r2SCAN with HSE06 band edges run on monoclinic Ca₃Ga₂P₄ (C2/c, no. 15), point defect V_P, Wyck. 8f, x/a = 0.15, y/b = 0.09, z/c = 0.94 (remark: further charges may be stable) finished: (+/0) CTL above the VBM = 0.73 eV, (+/0) CTL below the CBM = 0.95 eV, (0/-) CTL above the VBM = 0.85 eV, (0/-) CTL below the CBM = 0.83 eV, (-/3-) CTL above the VBM = 1.61 eV, (-/3-) CTL below the CBM = 0.07 eV
DFT (r2SCAN) run on cubic Cr₆AlP (Pm-3, no. 200), point defect V_Al⁰, supercell of 32 atoms finished: electronic DOS in a window of about ±0.4 eV centered on the Fermi energy = 0.658 states/eV per atom
r2SCAN with HSE06 band edges run on orthorhombic yttrium tungstate, point defect Yᵢ, under the most favorable growth conditions for the defect (remark: further charges may be stable) finished: E_f(q = +3, EF = E_VBM) = -6.85 eV, E_f(q = +2, EF = E_VBM) = -3.38 eV, E_f(q = 0, EF = E_VBM) = 6.28 eV
DFT (r2SCAN) run on hexagonal ScCo₃Si₂ (11-21) surface (P6/mmm, no. 191), top layer half a layer of Co, then ScCo₂Si₂ finished: work function φ = 4.75 eV
r2SCAN+rVV10 run on monoclinic Rb₂TlInCl₆ (P2₁/c, no. 14) finished: shear elastic modulus = 6.4 GPa, E = 17.4 GPa, ν = 0.36, crystal density = 3.77 g/cc, hydrostatic bulk modulus = 18.9 GPa, universal anisotropy index (5G_V/GR + KV/KR − 6) = 2.2
DFT (r2SCAN) run on tetragonal CaPtGeSi₂ (I4mm, no. 107) finished: reflectance at 450 nm = 51 %, reflectance at 550 nm = 47 %, reflectance at 633 nm = 51 %, reflectance at 650 nm = 52 %
DFT (PBEsol) run on Sr2Ag2CoO2Se2 (I4/mmm) finished: cell volume per atom = 17.4 Å^3/atom
DFT (r2SCAN) run on LaAuGe (P63/mmc) (remark: metallic, and in good metals electrons carry most of the heat) finished: B/G = 2.03, speed of sound (longitudinal) = 3.93 km/s, vt = 2.15 km/s, Debye sound velocity vD = 2.39 km/s, Debye temperature = 247 K, theoretical minimum κL = 0.55 W/mK
DFT (r2SCAN) run on cubic ScCoGa₃ (Pm-3m, no. 221) finished: magnetic moment per atom = 0.06 μB/atom
DFT (PBEsol) run on Pd4CuIn3 (P4/mmm) finished: B0 = 149 GPa
DFT (r2SCAN) run on tetragonal Ni₄IrPd₃ (I4/mmm, no. 139) (remark: metallic, and in good metals electrons carry most of the heat) finished: B/G = 2.52, speed of sound (longitudinal) = 5.12 km/s, vt = 2.61 km/s, Debye sound velocity vD = 2.92 km/s, Debye temperature = 371 K, theoretical minimum κL = 1.0 W/mK
hybrid DFT (HSE06) run on tetragonal Pd₂AuZn₃ (P4/mmm, no. 123), +1.5% equibiaxial strain in (001) finished: minimum optical phonon frequency ω_min at the Γ point (imaginary modes negative) = 63.43 cm-1
DFT (r2SCAN) run on CsCl-type iron rhodium finished: B0 = 216 GPa
r2SCAN+rVV10 with HSE06 band edges run on MoS₂(0001) [P6₃/mmc]/Ga₂O₃(0001) [R-3c] finished: valence band offset Ev(MoS₂) − Ev(Ga₂O₃) = 1.49 eV, conduction band offset Ec(MoS₂) − Ec(Ga₂O₃) = -1.70 eV
r2SCAN shifted to the HSE06 gap run on rhombohedral CuTaF₆ (R-3, no. 148) finished: photon energy at which the direct absorption coefficient reaches 1 μm⁻¹ = 2.85 eV, computed absorption onset energy minus bandgap = 0.06 eV, photon energy at which the direct absorption coefficient reaches 10 μm⁻¹ = 2.86 eV, optical absorption coefficient for vertical transitions at a wavelength of 589 nm = 0.00 per μm, maximum theoretical PV efficiency for a 0.5-micrometer-thick absorber (direct absorption only) = 6.0 %
hybrid DFT (HSE06) run on alpha-quartz SiO2 (P3221), Hf on Si's site next to interstitial F (remark: Hf_Si–F_i can rearrange into a lower defect; F_i can rearrange into a lower defect) finished: pair binding energy ((Hf_Si-Fᵢ)⁻ from Hf_Si⁰ + Fᵢ⁻, positive means attraction) = 0.96 eV